## ZrTiB4 (Immm)
r²SCAN results
Re ε$_r$ at 633 nm wavelength: 1.2
imaginary part of the dielectric function at 633 nm: 23

## Tl2BiW3O12 (R-3m)
r²SCAN results
occupation n_6s per Tl atom: 1.9
centroid of the occupied Tl 6s PDOS (E$_F$ = 0): -4.02 eV
occupation n_6p per Tl atom: 0.4
centroid of the occupied Tl 6p PDOS (E$_F$ = 0): -3.47 eV
occupation n_6s per Bi atom: 1.5
centroid of the occupied Bi 6s PDOS (E$_F$ = 0): -8.77 eV